At the r2SCAN+rVV10 level, monoclinic SrCa$_{2}$YSe$_{4}$ (P2/m, monoclinic) shows a reflectance at 450 nm of 14 %, a reflectance at 550 nm of 9 %, a reflectance at 633 nm of 7 % and a reflectance at 650 nm of 7 %.
At the r²SCAN level, monoclinic Sc$_{3}$Ni$_{2}$Sn$_{4}$ (C2/m, monoclinic) shows a reflectance at 450 nm of 50 %, a reflectance at 550 nm of 49 %, a reflectance at 633 nm of 48 % and a reflectance at 650 nm of 48 %.